VFe$_{2}$Zn (P4/mmm) was studied in r2SCAN, where its largest sphere-integrated spin magnetic moment equals 2.41 μB.